First-principles data

r2SCAN with HSE06 band edges gives Ir on Ga's site in BiGaIr2S6 (P21/m) (in the growth that favours it most) (remark: further charges may be stable) a defect formation enthalpy with the Fermi energy at midgap of 1.87 eV.
r2SCAN+rVV10 gives RbScSnCl$_6$ (P312) a ΔE$_{hull}$ of 44 meV/atom, an energy of cohesion of 3.85 eV atom⁻¹, a mass density of 2.68 g/cm3 and a SOC-corrected formation energy of -2.024 eV atom⁻¹.
r2SCAN meta-GGA gives MnAl3 (I4/mmm) a K$_0$ of 80 GPa.
r2SCAN meta-GGA gives Cs$_3$Sn$_2$(SO$_4$)$_2$Cl$_3$ (C2/m) an E$_{form}$ of -1.77 eV atom⁻¹.
r2SCAN meta-GGA predicts that CaMnPtGe$_2$ (I$\bar{4}$m2) has a mean Bader atomic volume of calcium of 13.5 Å³, a mean Bader atomic volume of manganese of 13.1 Å³, a mean Bader atomic volume of platinum of 24.2 Å³ and a mean Bader atomic volume of germanium of 20.6 Å³.
r2SCAN+rVV10 with HSE06 band edges predicts that $\mathrm{Mg_{Al}}$ in Al$_2$SbAs (I$\bar{4}$2d) (in the growth that favours it most) has a defect formation energy ΔH$_D$,q (q = 0, E$_F$ = E$_V$) of 1.27 eV and a defect formation energy ΔH$_D$,q (q = -1, E$_F$ = E$_V$) of 1.31 eV.
r2SCAN+rVV10 predicts that Ba$_2$In$_2$Bi$_3$ (C2/m) has a DOS at the Fermi level of 0.19 per eV per atom.
r2SCAN meta-GGA gives MnNi$_4$In (F$\bar{4}$3m) an interband part of Im ε(ω) at a photon energy of 3 eV of 8.7 and an interband part of Im ε(ω) at a photon energy of 5 eV of 7.0.
r2SCAN meta-GGA predicts that HgCr(SeO4)2 (C2/m) has a magnetization M of 0.00 μB per atom.
r2SCAN meta-GGA gives CrBON (Pmc2$_1$) an rms displacement u$_{rms}$ of Cr along [100] at T = 298 K of 0.055 Å, a r.m.s. amplitude of vibration of chromium parallel to the b axis at 298 K of 0.051 Å, a r.m.s. amplitude of thermal vibration of Cr along the c-axis at T = 298 K of 0.077 Å, an rms displacement u$_{rms}$ of B along [100] at T = 298 K of 0.066 Å, a r.m.s. amplitude of vibration of boron parallel to the b axis at 298 K of 0.057 Å and a r.m.s. amplitude of thermal vibration of B along the c-axis at T = 298 K of 0.061 Å.
r2SCAN+rVV10 gives AgAuAl$_2$Te$_4$ (I$\bar{4}$) a vibrational free energy at 50 K of 24 meV/atom, a vibrational free energy at 100 K of 17 meV/atom, a vibrational free energy at 200 K of -11 meV/atom, a vibrational free energy at 298 K of -51 meV/atom, a vibrational free energy at 600 K of -214 meV/atom and a vibrational free energy at 1000 K of -489 meV/atom.
r2SCAN meta-GGA predicts that K$_4$HgPu$_3$O$_{12}$ (Im$\bar{3}$m) has a magnetization M of 0.30 μB per atom.
r2SCAN+rVV10 gives ZnInAlTe$_2$Se$_2$ (P1) an elastic stiffness constant C$_{11}$ of 53.9 GPa, an elastic stiffness constant C$_{12}$ of 34.0 GPa, an elastic stiffness constant C$_{13}$ of 28.6 GPa, an elastic stiffness constant C$_{22}$ of 58.0 GPa, an elastic stiffness constant C$_{23}$ of 28.1 GPa and an elastic stiffness constant C$_{33}$ of 56.8 GPa.
DFT (PBEsol) predicts that Ir$_2$CuZn$_3$ (P2/m) (remark: doubtful: it relaxed to a cell whose proportions differ from the given one's by over 8%) has an elastic-constant Debye temperature T$_D$ of 330.8 K.
r2SCAN+D3(BJ)-ATM gives Zn6TaV3O16 (Cm) an E$_{form}$ of -2.20 eV atom⁻¹.
r2SCAN with HSE06's shift predicts that amorphous Ga$_2$O$_3$-SnO$_2$ (33.3 mol% SnO$_2$, balance Ga$_2$O$_3$) (remark: a learned potential made the glass) has a RI at 633 nm of 1.938.